Computed values

Task: estimate the r²SCAN result for hole self-trapping in monoclinic bismuth tetroxide (space group C2/c).
Answer: trapping energy 0.17 eV, height of the level above the top of the valence band 0.67 eV and lattice distortion energy 0.50 eV

Task: estimate the MACE-MPA-0 (machine-learned potential) result for tetragonal Cd1 Hg1 Se4 Zn2 (space group P-42m).
Answer: elastic constant C44 24.95 GPa, Hill-averaged Poisson ratio 0.336, polycrystalline longitudinal sound velocity 3.457 km s⁻¹, aggregate shear-wave velocity VS 1.719 km s⁻¹ and Debye temperature from elastic constants 191.6 K